{"formula": "half-Heusler ScAuSn", "xc": "a thermal average over PBEsol's bands (fitted to HSE06's, with spin-orbit coupling)", "conductivity effective mass of holes from the HSE06 band structure [m0]": 0.468}
{"formula": "BeSiAs₂", "sg": "#26", "case": "carriers: holes", "xc": "a thermal average over PBEsol's bands (fitted to HSE06's, with spin-orbit coupling)", "conductivity effective mass of holes from the HSE06 band structure [m0]": 0.409}